Computed values

1. rhombohedral CaZr(SO$_4$)$_3$ (space group R3c, No. 161), native Ca interstitial, at the allowed chemical potentials that minimize its formation energy: r²SCAN with HSE06 band edges (remark: further charges may be stable) defect formation energy with E$_F$ halfway between the VBM and CBM 2.40 eV